Simulation summary

| Crystal | Space group | Method | Result |
|---|---|---|---|
| Ce2ThBr10 | I4/mmm | r2SCAN+U | conventional cell volume (Z = 4) 1782 Å³ |
| MgCd3SeSTe2 | Pm | PET-MAD-S 1.6 (machine-learned potential) | unit cell volume 243.3 Å³; number of formula units Z 1 |
| Zn3RuI8 | P6_3mc | HSE06+D3 | unit cell volume 704.6 Å³; number of formula units Z 2; volume per atom 29.36 Å³ |
| Sc4Zr2Nb4GeC8 | R-3m | DFT (r2SCAN) | cell volume V (hexagonal axes) 766.1 Å³; number of atoms in the cell 57 |
| CoTi2Te4 | C2/m | vdW-DF-C09 | unit cell volume (14 atoms) 307.9 Å³; volume per atom 21.99 Å³ |
| Au3Ta7O19 | P6_3/m | r2SCAN+rVV10 | volume of the unit cell (58 atoms) 697.2 Å³ |
| In4N2PAs | P3m1 | DFT (r2SCAN) | volume of the conventional unit cell 166.7 Å³; number of atoms in the cell 8 |
| TiVNb2O8 | Immm | DFT (PBEsol) | volume of the unit cell (Z = 2) 261.7 Å³; volume per atom 10.91 Å³ |
| ZrTiMo | P3m1 | WC | unit cell volume (3 atoms) 52.61 Å³ |
| Zr2Ni | I4/mcm | DFT (PBEsol) | cell volume 212.2 Å³; number of atoms in the cell 12 |
| Zr3Co4Sn | Im-3m | DFT (r2SCAN) | unit cell volume 257.1 Å³; number of formula units Z 2; volume per atom 16.07 Å³ |
| Mo2O5 | Pc | r2SCAN+U | unit cell volume 493.4 Å³; number of formula units Z 4 |
| Sr3Ti2SnO9 | P4/mmm | SevenNet-l3i5 (machine-learned potential) | unit cell volume 192.1 Å³; number of formula units Z 1 |
| SnPd2Cu | P4/mmm | DFT (PBEsol) | unit cell volume (Z = 1) 60.30 Å³; volume per atom 15.07 Å³ |
| Cr3SnN | Pm-3m | DFT (r2SCAN) | cell volume V 69.32 Å³; number of formula units Z 1 |
| AlGaS3 | R3c | DFT (PBE) | conventional cell volume (hexagonal axes, 30 atoms) 545.5 Å³ |
| LaSeBr | P2_1/c | r2SCAN+rVV10 | conventional cell volume (Z = 4) 384.4 Å³ |
| TaSiGe2 | P-4m2 | DFT (PBEsol) | unit cell volume (Z = 1) 91.87 Å³ |
| double perovskite Ba2MgWO6 | Fm-3m | HSEsol | cell volume (Z = 4) 518.0 Å³; volume per atom 12.95 Å³ |
| KCaBi | P4/nmm | DFT (r2SCAN) | cell volume 245.2 Å³; number of atoms in the cell 6; volume per atom 40.86 Å³ |
| TaIr2In | I4/mmm | PET-OMAD-S (machine-learned potential) | cell volume V (8 atoms) 127.7 Å³; volume per atom 15.97 Å³ |
| TiNi2Cu | Pmmn | EAM (force field) | unit cell volume 100.8 Å³; number of atoms in the cell 8 |
| CsCl-type RuSi | - | CHGNet 0.3.0 (machine-learned potential) | cell volume V (Z = 1) 25.35 Å³ |
| CsCl-type RuAl | - | hybrid DFT (HSE06) | unit cell volume (Z = 1) 26.20 Å³ |